Computed values

Formula & Space group & System & Theory & Result \\
\hline
Pt3Ge2 & Cmcm & (010) facet, terminated by Pt over 2 Ge and, on the other side, terminated by 2 Pt over Ge & r2SCAN & mean surface energy γ 1.33 J m⁻²; mean tensile surface stress averaged over in-plane directions 1.6 N/m \\
Fe2AlO4 spinel & Fd-3m & (110) surface, ending in FeO2 over FeAlO2 and, on the other side, ending in FeAlO2 over FeO2 & r2SCAN & mean surface energy γ 1.62 J m⁻²; mean tensile surface stress averaged over in-plane directions -0.2 N/m \\
La2Sc2O5 & Imma & (101) facet, terminated by La4O3 over 2 O and, on the other side, terminated by 2 O over Sc4O3 & r2SCAN & mean surface energy γ 1.10 J m⁻²; mean tensile surface stress averaged over in-plane directions 0.7 N/m \\
SrZr4Se8 & R-3m & (0001) facet, terminated by Sr over 4 Se and, on the other side, terminated by 4 Se over 4 Zr & r2SCAN+rVV10 & mean surface energy γ 0.48 J m⁻²; mean tensile surface stress averaged over in-plane directions 0.0 N/m \\
IrVO5 & C2/c & (11-1) facet, terminated by O over 2 O and, on the other side, terminated by O over Ir & r2SCAN & mean surface energy γ 0.77 J m⁻²; mean tensile surface stress averaged over in-plane directions -0.3 N/m \\
Ba3Er2Cu2PtO10 & C2/m & (001) facet, terminated by a half layer of O over Cu, ErO2, Ba, ErO2, Cu, 2 O and O and, on the other side, terminated by a half layer of O over BaO & r2SCAN & mean surface energy γ 1.09 J m⁻²; energy of filled surface states above the top of the valence band 0.46 eV; onset of empty surface states below the bulk CB edge 0.55 eV; mean tensile surface stress averaged over in-plane directions 0.1 N/m \\
Pb4Zr3TiO12 & Pm & (010) facet, terminated by a half layer of O over PbTiO and, on the other side, terminated by a half layer of O over PbZrO & r2SCAN & mean surface energy γ 1.09 J m⁻²; energy of filled surface states above the top of the valence band 0.39 eV; mean tensile surface stress averaged over in-plane directions 0.1 N/m \\
Ti5NbBi2 & P-4m2 & (100) facet, terminated by Ti over TiNbBi and, on the other side, terminated by Ti2Bi over Ti & r2SCAN & mean surface energy γ 1.52 J m⁻²; mean tensile surface stress averaged over in-plane directions 1.3 N/m \\
Ba4LaO5 & I4 & (101) facet, terminated by a half layer of O over Ba, O, Ba and O and, on the other side, terminated by a half layer of O over Ba and O & r2SCAN & mean surface energy γ 0.53 J m⁻²; mean tensile surface stress averaged over in-plane directions 0.2 N/m \\
La6Ir2TeSe3 & C2/m & (001) facet, terminated by Te over La and, on the other side, terminated by La over Se & r2SCAN+rVV10 & mean surface energy γ 1.02 J m⁻²; mean tensile surface stress averaged over in-plane directions 0.4 N/m \\
Y6RhSb2 & P-62m & (11-20) facet, terminated by Y over 2 Y and, on the other side, terminated by 2 Y over RhSb2 & r2SCAN+rVV10 & mean surface energy γ 1.13 J m⁻²; mean tensile surface stress averaged over in-plane directions 1.1 N/m \\
La2YMg6 & P6/mmm & (0001) facet, terminated by La2Y over 6 Mg and, on the other side, terminated by 6 Mg over La2Y & r2SCAN & mean surface energy γ 0.91 J m⁻²; mean tensile surface stress averaged over in-plane directions 0.6 N/m \\
SrMnRhGe2 & I-4m2 & (103) surface, ending in Rh over Ge and, on the other side, ending in Mn over Ge & r2SCAN & mean surface energy γ 1.00 J m⁻²; mean tensile surface stress averaged over in-plane directions 0.1 N/m \\
Pd3In & Pm-3m & (110) facet, terminated by PdIn over 2 Pd and, on the other side, terminated by 2 Pd over PdIn & r2SCAN & mean surface energy γ 1.47 J m⁻²; mean tensile surface stress averaged over in-plane directions 1.1 N/m \\
YBiCu2O2S2 & P4mm & (103) surface, ending in CuS over O and, on the other side, ending in O over Bi & r2SCAN & mean surface energy γ 0.70 J m⁻²; mean tensile surface stress averaged over in-plane directions 0.8 N/m \\
LaCrAsO & P4/nmm & (001) facet, terminated by As over 2 Cr and, on the other side, terminated by La over 2 O & r2SCAN & mean surface energy γ 1.24 J m⁻²; mean tensile surface stress averaged over in-plane directions -1.8 N/m \\
CsK2 & P6_3/mmc & (0001) facet, terminated by K over Cs and, on the other side, terminated by Cs over 3 K & r2SCAN & mean surface energy γ 0.12 J m⁻²; mean tensile surface stress averaged over in-plane directions 0.0 N/m \\
Li2AgGe & R-3m & (10-11) surface, ending in Li over Ag and Ge and, on the other side, ending in Li over Ag and Ag & r2SCAN & mean surface energy γ 0.92 J m⁻²; mean tensile surface stress averaged over in-plane directions 0.2 N/m \\
Y3InO & Pm-3m & (100) facet, terminated by YIn over Y2O and, on the other side, terminated by Y2O over YIn & r2SCAN & mean surface energy γ 1.04 J m⁻²; mean tensile surface stress averaged over in-plane directions 1.9 N/m \\
Fe6AlGe & P4/mmm & (001) surface, ending in FeGe over 2 Fe and, on the other side, ending in 2 Fe over FeAl & r2SCAN & mean surface energy γ 2.07 J m⁻²; mean tensile surface stress averaged over in-plane directions 2.1 N/m \\
LaNi2Rh3 & P6/mmm & (10-10) facet, terminated by LaRh over Ni and, on the other side, terminated by Ni over 2 Rh & r2SCAN & mean surface energy γ 2.00 J m⁻²; mean tensile surface stress averaged over in-plane directions 1.3 N/m \\
Zr3Pd4 & R-3 & (10-11) facet, terminated by Pd over Zr2Pd and, on the other side, terminated by Pd over Zr & r2SCAN & mean surface energy γ 1.81 J m⁻²; mean tensile surface stress averaged over in-plane directions 1.6 N/m \\
YCu4Au & F-43m & (110) facet, terminated by 2 Cu over YCu2Au and, on the other side, terminated by YCu2Au over 2 Cu & r2SCAN & mean surface energy γ 1.63 J m⁻²; mean tensile surface stress averaged over in-plane directions 1.3 N/m \\
YbPdBi & F-43m & (111) surface, ending in Yb over Pd and, on the other side, ending in Bi over Pd & r2SCAN+rVV10 & mean surface energy γ 1.27 J m⁻²; mean tensile surface stress averaged over in-plane directions -0.1 N/m \\
ordered HgTe0.8Se0.2 & R3m & (10-11) facet, terminated by a half layer of Hg over Te, Hg, Te, Hg, Te, Hg and Se and, on the other side, terminated by a half layer of Hg over Te, Hg and Se & r2SCAN+rVV10 & mean surface energy γ 0.34 J m⁻²; mean tensile surface stress averaged over in-plane directions 0.2 N/m \\
PrSn2 & Cmmm & (110) facet, terminated by Sn over Pr and, on the other side, terminated by Sn over Sn and Pr & r2SCAN & mean surface energy γ 0.84 J m⁻²; mean tensile surface stress averaged over in-plane directions 1.3 N/m \\
Ru2FeAl & Fm-3m & (111) facet, terminated by a half layer of Ru over Al and, on the other side, terminated by a half layer of Ru over Fe & r2SCAN & mean surface energy γ 3.00 J m⁻²; mean tensile surface stress averaged over in-plane directions 1.8 N/m \\
Ca3Ni7B2 & R-3m & (01-12) facet, terminated by a half layer of Ca over Ni and, on the other side, terminated by a half layer of Ca over B & r2SCAN & mean surface energy γ 1.68 J m⁻²; mean tensile surface stress averaged over in-plane directions 1.2 N/m \\
La8CoRuRh2 & P2/m & (001) facet, terminated by 2 La over CoRu and, on the other side, terminated by 2 La over 2 Rh & r2SCAN & mean surface energy γ 0.90 J m⁻²; mean tensile surface stress averaged over in-plane directions 0.7 N/m \\
Cu2MgSiSeS3 & Cm & (111) facet, terminated by S over Si, S and Cu and, on the other side, terminated by Cu over S & r2SCAN & mean surface energy γ 0.56 J m⁻²; onset of empty surface states below the bulk CB edge 0.36 eV; mean tensile surface stress averaged over in-plane directions 0.2 N/m \\
CoNi3 & R-3m & (0001) surface, ending in Ni over Co and, on the other side, ending in Ni over Ni and Co & r2SCAN & mean surface energy γ 2.06 J m⁻²; mean tensile surface stress averaged over in-plane directions 2.2 N/m \\
Ag2In2SeS3 & C2 & (20-1) facet, terminated by Ag over S and, on the other side, terminated by S over In & r2SCAN+rVV10 & mean surface energy γ 0.53 J m⁻²; mean tensile surface stress averaged over in-plane directions 0.0 N/m \\